ScCuSi (P-62m, #189) / r2SCAN / highest phonon frequency: 396 cm-1 / mean phonon frequency: 224 cm-1 / Debye temperature of the mean phonon frequency: 429 K / widest phonon gap: 0 cm-1 / zero point energy: 41.6 meV/atom / isochoric specific heat at 298 K: 0.492 J/(g K)
IrSbAs (P21/c) / HSE06 + SOC / undoped Seebeck coefficient (600 K): 442 μV/K / undoped Seebeck coefficient (900 K): 305 μV/K
Sc2Br3Cl (C2/m) / r²SCAN+rVV10 / nearest neighbours (Sc–Cl): 2.61 Å / nearest neighbours (Sc–Br): 2.70 Å
Zn8In (I4/mmm) / PBEsol (remark: doubtful) / density of states within about 0.2 eV of the Fermi level: 0.297 states/eV per atom